DFT results

Within optPBE-vdW, LiH4WNS4 [I-4] is found to have a lowest zone-center optical phonon frequency (negative if imaginary) of -173.3 1/cm. Within the study of a defect (r2SCAN, against HSE06's band edges, with one trapped carrier's self-interaction removed), Rh on Si's site in 3C-SiC [F-43m] is found to have a defect formation energy (DFE) with EF at the center of the band gap, under defect-favoring growth conditions of 4.22 eV. A vacant Y site (VY) in Y2TeSe2 [Immm, no. 71] (in the growth that favours it most) was studied in r2SCAN+rVV10 with HSE06 band edges, where its formation energy (charge +3, Fermi level at VBM) equals 2.26 eV, its formation energy (charge +2, Fermi level at VBM) equals 2.53 eV, its formation energy (charge +1, Fermi level at VBM) equals 2.83 eV, its formation energy (charge 0, Fermi level at VBM) equals 4.04 eV, its formation energy (charge -1, Fermi level at VBM) equals 4.69 eV and its formation energy (charge -2, Fermi level at VBM) equals 5.04 eV. Within r2SCAN+U+rVV10, MoI3 [P21/m] is found to have a first-neighbor distance r(I–I) of 2.69 Å and a nearest-neighbour bond length d(Mo–I) of 2.80 Å. Measurements on MoO3 (orthorhombic, Pnma) find a density of 4.69 g/cm³. Within r2SCAN+rVV10, molybdic oxide (MoO3) [Cmcm, no. 63] is found to have a mass per unit volume of 4.87 g cm⁻³. EuIr4In2Ge4 [I-42m, no. 121] was studied in r2SCAN, where its rms displacement of Eu along c at 298 K equals 0.096 Å, its r.m.s. amplitude of thermal vibration of Eu transverse to the c-axis at T = 298 K equals 0.094 Å, its rms displacement of Ir along c at 298 K equals 0.061 Å, its r.m.s. amplitude of thermal vibration of Ir transverse to the c-axis at T = 298 K equals 0.062 Å, its rms displacement of In along c at 298 K equals 0.104 Å and its r.m.s. amplitude of thermal vibration of In transverse to the c-axis at T = 298 K equals 0.074 Å. Sr4GeTe5 [I4, no. 79] was studied in r2SCAN and r2SCAN+rVV10, where its no equals 2.642 and its nc equals 2.504. InAl5N6 [P3m1, no. 156] (-3% biaxial strain in the (0001) plane, other dimensions held) was studied in GLLB-SC, where its me* equals 0.53 m_e. Within r2SCAN+D3(BJ), TCNE (C6N4) [Pm-3m, no. 221] (remark: doubtful: two programs disagree under rVV10) is found to have a structural energy difference relative to the P21/c form of -271.8 meV/atom. ScNb2Al4(321) surface [I4/mmm, no. 139] was studied in r2SCAN, where its surface formation energy equals 2.04 J m-2. Within r2SCAN, Rh3Ge [I4/mcm] is found to have a cell volume per atom of 13.9 Å^3/atom. a-C:H (72 at.% C and 28 at.% H, 2.044 g/cc) was studied in r2SCAN+rVV10 (remark: a learned potential made the glass), where its harmonic cV at 100 K equals 0.177 J/g·K, its harmonic cV at 150 K equals 0.342 J/g·K, its harmonic cV at 200 K equals 0.521 J/g·K, its harmonic cV at 250 K equals 0.705 J/g·K, its harmonic cV at 300 K equals 0.888 J/g·K and its harmonic cV at 400 K equals 1.22 J/g·K.